Computed values

formula & space group & theory & result \\
\hline
Sc2PbTiO6 & No. 31 & MACE-MPA-0 (machine-learned potential) & unit cell volume (20 atoms) 247.1 Å³ \\
Hf4CN3 & No. 65 & DFT-PBE & unit cell volume 190.2 Å³; number of formula units Z 2 \\
Ba2SiSe4 & No. 11 & r2SCAN+rVV10 & unit cell volume 419.9 Å³; number of formula units Z 2 \\
Rb3TaS4 & I-43m & HSEsol & unit cell volume (16 atoms) 510.1 Å³; volume per atom 31.88 Å³ \\
CrCoAs & No. 129 & DFT-PBE & unit cell volume (Z = 2) 79.56 Å³ \\
LiSrBiMoO6 & No. 4 & DFT-r2SCAN & unit cell volume 265.6 Å³; number of atoms in the cell 20 \\
Na2CdBi & No. 225 & DFT-r2SCAN & unit cell volume 421.1 Å³; number of atoms in the cell 16 \\
MgCd3Hg2S6 & No. 156 & r2SCAN+D3(BJ)-ATM+SOC & unit cell volume 297.1 Å³; number of formula units Z 1 \\
Co3NiSi8 & No. 139 & SCAN & unit cell volume (Z = 2) 299.3 Å³ \\
scheelite-type BaMoO4 & I41/a & r2SCAN+U & unit cell volume (24 atoms) 402.5 Å³ \\
Ru2Rh3Co3 & No. 156 & DFT-PBEsol & unit cell volume (8 atoms) 100.1 Å³ \\
PdRhO4 & Pmmm & DFT-PBEsol & unit cell volume (12 atoms) 125.2 Å³ \\
PdCd2Zn & No. 25 & DFT-PBE & unit cell volume (4 atoms) 71.76 Å³; volume per atom 17.94 Å³ \\
ordered W0.5Mo0.5Rh & No. 47 & rev-vdW-DF2 & unit cell volume 58.26 Å³; number of atoms in the cell 4; volume per atom 14.56 Å³ \\
Sr2OBr2 & No. 72 & DFT-r2SCAN & unit cell volume (20 atoms) 550.2 Å³; volume per atom 27.51 Å³ \\
Zn2HgO3 & No. 12 & MACE-MPA-0 (machine-learned potential) & unit cell volume (24 atoms) 299.2 Å³ \\